Hf3VC2As2 in P3m1 | r2SCAN | energy above the convex hull 55 meV/atom | E_coh 6.54 eV/atom | density of states at the Fermi level 0.39 per eV per atom | γ_bare 7.28 mJ/(mol K²) | mass per unit volume 10.62 g/cm³ | DFT+SOC formation energy -0.949 eV/atom
InPd2Y2 in C2/c | r2SCAN | energy above the convex hull 53 meV/atom | E_coh 4.64 eV/atom | density of states at the Fermi level 0.55 per eV per atom | γ_bare 6.50 mJ/(mol K²) | mass per unit volume 7.63 g/cm³
Pd5AgGa3 in P63/mcm | r2SCAN | energy above the convex hull 57 meV/atom | E_coh 4.06 eV/atom | density of states at the Fermi level 0.34 per eV per atom | γ_bare 7.11 mJ/(mol K²) | mass per unit volume 10.48 g/cm³
CoCuPdS4 in Imma | r2SCAN | energy above the convex hull 0.0 meV/atom | E_coh 3.95 eV/atom | density of states at the Fermi level 0.04 per eV per atom | γ_bare 0.70 mJ/(mol K²) | mass per unit volume 5.21 g/cm³
PtNi2Te3Se3 in R3 | PBEsol+DMFT | γ 9.603 mJ/(mol K²)
AgCo4Se8 in F-43m | PBEsol+DMFT | γ 24.09 mJ/(mol K²)
Ca2Ge6Sr in P6/mmm | r2SCAN | energy above the convex hull 141 meV/atom | E_coh 3.67 eV/atom | density of states at the Fermi level 0.41 per eV per atom | γ_bare 8.64 mJ/(mol K²) | mass per unit volume 4.64 g/cm³
B2TaW in Amm2 | a learned potential, quasi-harmonic to first order, at constant pressure, without any electrons' part, on a structure that the potential relaxed and DFT didn't | constant-pressure heat capacity at 300 K from a machine-learning potential 75.6 J/(mol K)
AuPt4Se8 in F-43m | r2SCAN | energy above the convex hull 58 meV/atom | E_coh 3.93 eV/atom | density of states at the Fermi level 0.41 per eV per atom | γ_bare 12.6 mJ/(mol K²) | mass per unit volume 8.92 g/cm³ | DFT+SOC formation energy -0.356 eV/atom
KPu2F8 in C2/m | r2SCAN+U | energy above the convex hull 14 meV/atom | density of states at the Fermi level 0.76 per eV per atom | γ_bare 19.8 mJ/(mol K²) | mass per unit volume 6.78 g/cm³ | density of states at the Fermi level with spin-orbit coupling 0.76 per eV per atom
CaTi2O4 in Cmcm, +3% shear strain between [100] and [001] | PBEsol+DMFT | γ 10.815 mJ/(mol K²)
Bi2EuMg2 in P-3m1 | r2SCAN+rVV10 | 50 K vibrational entropy 39.5 J/(mol K) | 100 K vibrational entropy 92.0 J/(mol K) | 200 K vibrational entropy 165.0 J/(mol K) | 298 K vibrational entropy 211.5 J/(mol K) | 600 K vibrational entropy 297.0 J/(mol K) | 1000 K vibrational entropy 360.0 J/(mol K)
Nb4MoIr5 in P4/mmm | r2SCAN | energy above the convex hull 24 meV/atom | E_coh 7.22 eV/atom | density of states at the Fermi level 0.77 per eV per atom | γ_bare 18.1 mJ/(mol K²) | mass per unit volume 15.2 g/cm³ | DFT+SOC formation energy -0.526 eV/atom
Ce2Cl2NS in Pmc21 | r2SCAN+rVV10 | energy above the convex hull 116 meV/atom | E_coh 5.48 eV/atom | density of states at the Fermi level 1.33 per eV per atom | γ_bare 18.72 mJ/(mol K²) | mass per unit volume 5.40 g/cm³
Fe2MoV in P4/mmm, (110) facet, 7.7-Å-thick slab | PBEsol+DMFT | γ 14.540 mJ/(mol K²)
NiGa2S4 in P-3m1 | r2SCAN+rVV10 | 50 K vibrational entropy 14.7 J/(mol K) | 100 K vibrational entropy 52.5 J/(mol K) | 200 K vibrational entropy 128.8 J/(mol K) | 298 K vibrational entropy 187.6 J/(mol K) | 600 K vibrational entropy 301.7 J/(mol K) | 1000 K vibrational entropy 389.2 J/(mol K)
PdSi2Y2 in C2/m | r2SCAN | energy above the convex hull 5 meV/atom | E_coh 5.32 eV/atom | density of states at the Fermi level 0.39 per eV per atom | γ_bare 4.60 mJ/(mol K²) | mass per unit volume 5.66 g/cm³
AgIn2MgSc4 in R-3m | r2SCAN | energy above the convex hull 18 meV/atom | E_coh 3.58 eV/atom | density of states at the Fermi level 0.83 per eV per atom | γ_bare 15.60 mJ/(mol K²) | mass per unit volume 5.16 g/cm³
CaIrGa6 in P4/mmm | r2SCAN | energy above the convex hull 17 meV/atom | E_coh 3.73 eV/atom | density of states at the Fermi level 0.30 per eV per atom | γ_bare 5.60 mJ/(mol K²) | mass per unit volume 7.24 g/cm³ | DFT+SOC formation energy -0.441 eV/atom
LuNbO3 in Pbcm | PET-MAD, harmonic, on a structure that the potential relaxed and DFT didn't | ω_upper/ω_lower of the lowest phonon gap (MLIP, 1 if none) 1 | E_ZP (ML potential) 64.1 meV/atom | harmonic lattice entropy at 298 K from ML force field phonons 96.0 J/(mol K)
nickel carbodiimide (NiCN2) in P63/mmc, with the lattice vectors of PbCN2 | PBEsol+DMFT | γ 12.316 mJ/(mol K²)
Li2PaS4Zr in P2/m | r2SCAN | energy above the convex hull 39 meV/atom | E_coh 5.10 eV/atom | density of states at the Fermi level 0.40 per eV per atom | γ_bare 7.52 mJ/(mol K²) | mass per unit volume 5.04 g/cm³ | DFT+SOC formation energy -1.724 eV/atom
Fe2NNiZn in P4/mmm | PBEsol+DMFT | γ 86.90 mJ/(mol K²)
Ca2LaSi6 in P6/mmm | r2SCAN | energy above the convex hull 72 meV/atom | E_coh 4.46 eV/atom | density of states at the Fermi level 0.52 per eV per atom | γ_bare 10.89 mJ/(mol K²) | mass per unit volume 3.42 g/cm³
In2Pd3S2 in R-3m | r2SCAN | energy above the convex hull 66 meV/atom | E_coh 3.83 eV/atom | density of states at the Fermi level 0.37 per eV per atom | γ_bare 6.16 mJ/(mol K²) | mass per unit volume 7.67 g/cm³
divanadium carbide (V2C) in P-3m1 | r2SCAN, harmonic | upper-to-lower edge frequency ratio of the lowest phonon band gap (r2SCAN, 1 if no gap) 1.58 | zero-point energy E_ZP from r2SCAN phonons 75.4 meV/atom | phonon entropy at 298 K calculated with r2SCAN 46.5 J/(mol K); vs observed: V2C (phase not stated): standard entropy = 59.83 J/(mol K) (298 K)
Se6VZr2 in R-3, two-dimensional (2D) nanosheet, 1L nanosheet | PBEsol+DMFT | γ 70.272 mJ/(mol K²)
B2Ba2CdO6 in C2/m | r2SCAN | C_v(50 K) 50 J/(mol K) | C_v(100 K) 108 J/(mol K) | C_v(200 K) 164 J/(mol K) | C_v(298 K) 195 J/(mol K) | C_v(600 K) 241 J/(mol K) | C_v(1000 K) 261 J/(mol K)
Au3RhY4 in P4/mmm | r2SCAN | energy above the convex hull 39 meV/atom | E_coh 4.92 eV/atom | density of states at the Fermi level 0.56 per eV per atom | γ_bare 10.48 mJ/(mol K²) | mass per unit volume 9.79 g/cm³ | DFT+SOC formation energy -0.918 eV/atom
Mn3RhS6 in R-3 | r2SCAN | energy above the convex hull 85 meV/atom | E_coh 4.06 eV/atom | density of states at the Fermi level 0.41 per eV per atom | γ_bare 9.7 mJ/(mol K²) | mass per unit volume 4.37 g/cm³
Ga9Mg3Zn2 in Immm | r2SCAN | energy above the convex hull 64 meV/atom | E_coh 2.44 eV/atom | density of states at the Fermi level 0.32 per eV per atom | γ_bare 10.4 mJ/(mol K²) | mass per unit volume 5.55 g/cm³
Ag2BeS4Si in I-4 | r2SCAN+rVV10, harmonic | upper-to-lower edge frequency ratio of the lowest phonon band gap (r2SCAN, 1 if no gap) 1.08 | zero-point energy E_ZP from r2SCAN phonons 48.7 meV/atom | phonon entropy at 298 K calculated with r2SCAN 230.4 J/(mol K)